First-principles data

With rigid-ion Morse (force field), we obtain for BaSrZr2O6 [P4/mmm] a unit-cell volume of 145.8 Å³ and a number of formula units Z of 1.
With r²SCAN, we obtain for hexagonal zirconium vanadium phosphide (ZrV₆P₄) [P-6m2] a unit-cell volume (Z = 1) of 149.9 Å³ and a volume per atom of 13.63 Å³.
With r2SCAN+rVV10, we obtain for monoclinic cesium tin vanadium selenide (CsSnVSe₄) [P2₁] a unit-cell volume (14 atoms) of 446.6 Å³.
Calculations on InGa3As2Sb2 [Cmm2] with GGA-PBE yield a unit-cell volume of 453.4 Å³, a number of atoms in the cell of 16 and a volume per atom of 28.34 Å³.